Calculated properties

According to r²SCAN+rVV10, the RhSi(110) [P2_13]/AlInAs2(112) [P-4m2] [zincblende (110)] interface has a smallest cross-interface atomic separation of 2.32 angstrom and an interfacial dipole energy of 0.550 eV. According to HSE06 + SOC, In0.3125Ga0.6875Sb/Hg0.0625Mg0.9375Se on InAs(110) (remark: this method failed a lab check: barrier for electrons) has a conduction band offset ΔEc (positive if lower in the first layer) of -0.023 eV. At the r²SCAN+D3(BJ)+SOC level, a LaRhGa(100) slab (#129) (t_film = 10.7 Å) shows a mean density of states in a window of roughly ±0.2 eV centred on EF of 0.787 states/eV per atom. At the HSE06 + SOC level, hole carriers in double perovskite Ba2ScTaO6 shows a Seebeck coefficient at 300 K and a carrier concentration of 1e+18 cm⁻³ of 741 μV K⁻¹, a Seebeck coefficient at 300 K and a carrier concentration of 1e+19 cm⁻³ of 543 μV K⁻¹, a Seebeck coefficient at 300 K and a carrier concentration of 1e+20 cm⁻³ of 346 μV K⁻¹ and a Seebeck coefficient at 300 K and a carrier concentration of 1e+21 cm⁻³ of 161 μV K⁻¹.